DFT results

NbRb3Se2Te2 in #42 | r2SCAN+rVV10 | net moment per formula unit 0.00 μB
MnFe2Co in P4mm | DFT-LDA (remark: another spin order may be lower) | net moment per formula unit 8.07 μB
La2N in #166 | r2SCAN meta-GGA | net moment per formula unit 0.77 μB
Sr2IrAl2 in R-3m | r2SCAN meta-GGA | net moment per formula unit 0.5 μB
I2NiSe6 in #2 | r2SCAN+rVV10 | net moment per formula unit 0.00 μB
BeS2Sr in #122 | r2SCAN meta-GGA | net moment per formula unit 0.00 μB
FeO6RhSr3 in #167 | PBE+U | net moment per formula unit 5.00 μB
B2Fe2Ir in #58 | DFT (PBE) (remark: another spin order may be lower) | net moment per formula unit 3.91 μB
NaMo2S4 in Pnnm | r2SCAN meta-GGA (remark: the magnetic order is undecided) | net moment per formula unit 0.00 μB
B2Mg3O8V in #26 | PBE+U (remark: another spin order may be lower) | net moment per formula unit 0.99 μB
AgInTe3Zn in #8 | HSE06 hybrid DFT | net moment per formula unit 0.00 μB
Cu7Se4 in #166 | r2SCAN meta-GGA | net moment per formula unit 0.00 μB
As3S6Sc in #146 | r2SCAN+rVV10 | net moment per formula unit 0.00 μB
CoYb3 in #62 | r2SCAN meta-GGA | net moment per formula unit 0.00 μB
BaF6MnZn in #149 | LDA+U | net moment per formula unit 5.00 μB
Al7CsSi11Th6 in #187 | r2SCAN meta-GGA | net moment per formula unit 0.00 μB
CaFe8O16Zn3 in #5 | HSE06 hybrid DFT (remark: the magnetic order is undecided) | net moment per formula unit 30.00 μB
Mg3Ag in P63/mmc | r2SCAN meta-GGA | net moment per formula unit 0.00 μB
BeMg3Se4 in #215 | r2SCAN+rVV10 | net moment per formula unit 0.00 μB
BaPtSn3 in #107 | r2SCAN meta-GGA | net moment per formula unit 0.00 μB
Th3P4-type Sb4U3 | r2SCAN meta-GGA | net moment per formula unit 6.42 μB
β-In2Se3 in #166 | r2SCAN meta-GGA | net moment per formula unit 0.00 μB
FeCo4Al in P3m1 | r2SCAN+rVV10 | net moment per formula unit 9.64 μB
AlCoRuV in #99 | r2SCAN meta-GGA (remark: another spin order may be lower) | net moment per formula unit 1.16 μB